Simulation summary

| formula | space group | method | E$_{form}$ [eV atom⁻¹] |
|---|---|---|---|
| tetragonal Mo$_2$TaO$_6$ | P$\bar{4}$2$_1$m | r2SCAN+U | -2.50 |